First-principles data

At the r²SCAN+rVV10 level, As7 Cs2 Na1 (space group P21) shows a volume of the conventional unit cell (20 atoms) of 650.8 Å³ and a volume per atom of 32.54 Å³.
At the GGA-PBEsol level, As2 B2 In3 P3 (space group Imm2) shows a unit cell volume of 400.5 Å³, a number of atoms in the cell of 20 and a volume per atom of 20.03 Å³.
According to r²SCAN+rVV10, ordered MgSe0.6S0.4 (space group C2) has a unit cell volume of 491.2 Å³, a number of atoms in the cell of 20 and a volume per atom of 24.56 Å³.
At the r²SCAN level, AgAu4Zn7 (space group P-1) shows a conventional cell volume (Z = 1) of 194.8 Å³.
According to PBEsol+U, 2H-ScCuO2 (space group P63/mmc) has a cell volume V (Z = 2) of 100.9 Å³.
At the r²SCAN level, As2 Ni7 Te1 (space group I4/mmm) shows a cell volume V of 261.0 Å³ and a number of atoms in the cell of 20.
According to r²SCAN, Au4 W1 (space group I4/m) has a volume of the unit cell of 169.9 Å³ and a number of formula units Z of 2.
At the r²SCAN+rVV10+SOC level, Mg1 Pb1 Se1 Te1 (space group R3m) shows a unit-cell volume (hexagonal axes) of 386.4 Å³, a number of formula units Z of 3 and a volume per atom of 32.20 Å³.
According to rVV10, VS2 (space group R3m) has a volume of the unit cell (hexagonal axes) of 160.1 Å³, a number of atoms in the cell of 9 and a volume per atom of 17.79 Å³.
At the r²SCAN level, Hf1 Ir2 Mg1 (space group P4/mmm) shows a cell volume V (4 atoms) of 63.96 Å³.
According to r²SCAN, B3 Hf6 N2 (space group C2/m) (remark: doubtful) has a unit cell volume (22 atoms) of 309.3 Å³.
According to r²SCAN, Sr (space group Fm-3m) has a volume of the unit cell (4 atoms) of 226.8 Å³ and a volume per atom of 56.71 Å³.
At the HSE06 level, K2NaAs (space group F-43m) shows a cell volume (Z = 4) of 464.0 Å³.
According to GGA-PBEsol, Fe1 Mn3 Pt4 (space group P4/mmm) (remark: not the ground state) has a volume of the unit cell (Z = 1) of 112.8 Å³.
According to GGA-PBEsol, B3 BeTe has a unit cell volume (8 atoms) of 176.2 Å³ and a volume per atom of 22.02 Å³.
At the PET-OMat-S (machine-learned potential) level, Mn7Ga2O6 (space group C2/m) shows a unit-cell volume of 446.6 Å³ and a number of atoms in the cell of 30.
According to PET-OMAD-S (machine-learned potential), alpha-SnS (remark: doubtful: it relaxed to a cell whose proportions differ from the given one's by over 8%) has a unit cell volume of 185.8 Å³, a number of atoms in the cell of 8 and a volume per atom of 23.23 Å³.
According to r²SCAN+D3(BJ), C4H8N10O8 (space group P-1) has a volume of the conventional unit cell (30 atoms) of 283.8 Å³ and a volume per atom of 9.460 Å³.
According to r²SCAN, Gd1 La1 O3 (space group P3m1) has a conventional cell volume of 76.60 Å³ and a number of atoms in the cell of 5.
According to r²SCAN, Ni4 Pt1 Sb3 Sr1 (space group Amm2) has a unit cell volume (36 atoms) of 665.6 Å³.
At the GGA-PBEsol level, Cd5 S1 Te5 Zn1 (space group P3m1) shows a unit cell volume (Z = 1) of 374.4 Å³ and a volume per atom of 31.20 Å³.
At the GGA-PBEsol level, Ni2 Si2 Y1 (space group I4/mmm) shows a conventional cell volume (Z = 2) of 145.7 Å³.
According to PET-MAD-S 1.6 (machine-learned potential), MgZnSeS (space group P1) has a unit-cell volume of 178.4 Å³, a number of formula units Z of 2 and a volume per atom of 22.30 Å³.
At the r²SCAN level, Cd3 Cs1 Li1 O4 (space group Cm) shows a unit-cell volume (18 atoms) of 287.7 Å³.